## monoclinic Ac2AuP2O (space group C2/m)
r2SCAN results
convex hull distance ΔE_hull: 0.0 meV atom⁻¹
atomization energy per atom: 5.27 eV/atom
calculated density: 8.74 g/cm^3
formation energy with SOC: -1.928 eV/atom